* vanadium(V) oxide (V$_{2}$O$_{5}$) (No. 43), hole transport: r²SCAN with spin–orbit coupling (remark: The holes are so heavy that they may hop rather than move in bands, which the calculation assumes) absolute Seebeck coefficient S(T = 300 K) at doping level N = 1e+18 cm⁻³ 788 μV K⁻¹, absolute Seebeck coefficient S(T = 300 K) at doping level N = 1e+19 cm⁻³ 590 μV K⁻¹, absolute Seebeck coefficient S(T = 300 K) at doping level N = 1e+20 cm⁻³ 392 μV K⁻¹, absolute Seebeck coefficient S(T = 300 K) at doping level N = 1e+21 cm⁻³ 199 μV K⁻¹
* NaCa$_{4}$B$_{3}$O$_{9}$ (No. 40), negative charge carriers (e⁻): HSE06 with spin–orbit coupling absolute Seebeck coefficient S(T = 300 K) at doping level N = 1e+18 cm⁻³ -418 μV K⁻¹, absolute Seebeck coefficient S(T = 300 K) at doping level N = 1e+19 cm⁻³ -226 μV K⁻¹, absolute Seebeck coefficient S(T = 300 K) at doping level N = 1e+20 cm⁻³ -76 μV K⁻¹
* Rh$_{8}$Sr$_{3}$B$_{6}$ (No. 69), negative charge carriers (e⁻): HSE06 with spin–orbit coupling absolute Seebeck coefficient S(T = 300 K) at doping level N = 1e+18 cm⁻³ 4 μV K⁻¹, absolute Seebeck coefficient S(T = 300 K) at doping level N = 1e+19 cm⁻³ 4 μV K⁻¹, absolute Seebeck coefficient S(T = 300 K) at doping level N = 1e+20 cm⁻³ 5 μV K⁻¹, absolute Seebeck coefficient S(T = 300 K) at doping level N = 1e+21 cm⁻³ 4 μV K⁻¹
* CrMnK$_{3}$O$_{8}$ (No. 160), hole transport: r²SCAN with spin–orbit coupling (remark: The undoped crystal's own electrons and holes change the coefficient by 10 μV/K or more up to 10¹⁹ per cm³ at 900 K, and the second set's often at heavier doping and lower temperature too. Those values hang on the gap, and on giving electrons and holes the same relaxation time. r2SCAN usually makes a gap too narrow. HSE06 gives these bands a gap of 2.05 eV) absolute Seebeck coefficient S(T = 300 K) at doping level N = 1e+18 cm⁻³ 666 μV K⁻¹, absolute Seebeck coefficient S(T = 300 K) at doping level N = 1e+19 cm⁻³ 467 μV K⁻¹, absolute Seebeck coefficient S(T = 300 K) at doping level N = 1e+20 cm⁻³ 272 μV K⁻¹, absolute Seebeck coefficient S(T = 300 K) at doping level N = 1e+21 cm⁻³ 113 μV K⁻¹